| crystal | space group | system | theory | remark | result |
|---|---|---|---|---|---|
| BiGaTe | Cm | N on Te's site, site 2a at 0.25 0 0.68, in the growth that favours it most | r²SCAN+rVV10 with HSE06 band edges | - | formation energy in the 0 charge state with the Fermi level at the valence band maximum 2.56 eV; formation energy in the -1 charge state with the Fermi level at the valence band maximum 2.73 eV |
| Ba2MgO3 | C2/c | - | HSE | - | calculated minimum direct band gap 5.08 eV |
| Ca₂Ir₄Ge₃Si | P4̄m2, #115 | - | r²SCAN | - | hyperbolic bandwidth 0.00 eV; average interband ε₂ between 800 and 2500 nm 37 |
| InAl₄P₂As₃ | Imm2, #44 | - | GGA-PBEsol | - | reciprocal of the direction-averaged inverse hole effective mass 0.370 mₑ |
| CrO(PO₄) | P4/n, #85 | - | HSE | - | calculated electronic band gap 3.45 eV |
| La₈RhPt₂ | C2/m, #12 | - | r²SCAN | - | V/N 32.7 Å^3/atom |
| RbK₃Zn₂Se₄ | Cm, #8 | - | GGA-PBEsol | without LO-TO splitting | highest optical phonon frequency at Γ 223 cm-1 |
| BaIr₂Al₉ | P6/mmm, #191 | dilute Pt impurity | r²SCAN | it replaces Ir; with a chemical potential of -3.04 eV for the replaced atom | enthalpy of solution from the pure element -2.83 eV |
| CeCuNpS4 | P21/m | - | r²SCAN | - | distance between the nearest copper and sulfur atoms 2.24 Å; distance between the nearest neptunium and sulfur atoms 2.80 Å; distance between the nearest cerium and sulfur atoms 2.82 Å |
| MgSnAs₂ | Pna2₁, #33 | - | GGA-PBEsol | - | reciprocal of the direction-averaged inverse hole effective mass 0.172 mₑ; Hill-averaged shear modulus GH 20.79 GPa; E_Hill 54.87 GPa; VRH Poisson's ratio 0.319; longitudinal sound velocity vl (polycrystalline) 4.212 km s⁻¹ |
| GaPTeS₃ | P1, #1 | - | HSE | - | calculated electronic band gap 2.18 eV |
| Ba₂GaAl₄Si₃ | P4̄m2, #115 | - | r²SCAN | - | elastic constant C11 87.1 GPa; elastic constant C12 51.2 GPa; elastic constant C13 38.9 GPa; elastic constant C33 112 GPa; elastic constant C44 50.3 GPa; elastic constant C66 33.7 GPa |